Computed values

When Si3C4 in C2/m is calculated with DFT (PBEsol), the atomic volume is 10.0 Å3/atom. We ran HSE06 hybrid DFT on BaLa2Re4O12 in Pm and found that its atomic volume is 13.0 Å3/atom. We ran r2SCAN+U on BiNiO3 in R3 and found that its atomic volume is 11.6 Å3/atom. We ran r2SCAN meta-GGA on Mn4GaC in I422 (remark: not the ground state; doubtful) and found that its atomic volume is 10.1 Å3/atom. When LiAl(IO3)4 in P-1 is calculated with r2SCAN+rVV10, the atomic volume is 13.6 Å3/atom. When NaZr2PTe2 in R-3m is calculated with HSE06 hybrid DFT, the atomic volume is 24.0 Å3/atom. We ran r2SCAN meta-GGA on La5Co5Ga in Cmcm and found that its atomic volume is 21.9 Å3/atom. We ran r2SCAN meta-GGA on ScRu3Ga4 in Pmma and found that its atomic volume is 14.6 Å3/atom. We ran PBE+D3 on Mo2BC in Cmcm and found that its atomic volume is 10.2 Å3/atom. We ran DFT (PBEsol) on Ti6CrSb2 in Amm2 (at 9 gigapascals) and found that its atomic volume is 16.1 Å3/atom. When Si3C in P3m1 (at 6 gigapascals) is calculated with r2SCAN meta-GGA, the atomic volume is 14.1 Å3/atom. We ran HSE06 hybrid DFT on Sr2Se3 in P-1 and found that its atomic volume is 30.1 Å3/atom. We ran r2SCAN meta-GGA on Ce2AgO2S2 in P-3m1 and found that its atomic volume is 21.5 Å3/atom. We ran r2SCAN+rVV10 on K2BaHgCl6 in R3 and found that its atomic volume is 31.9 Å3/atom. We ran r2SCAN meta-GGA on SrY2Se4 in P2/m and found that its atomic volume is 30.4 Å3/atom. We ran r2SCAN+rVV10 on MgCd3Te4 in I-42m and found that its atomic volume is 34.3 Å3/atom.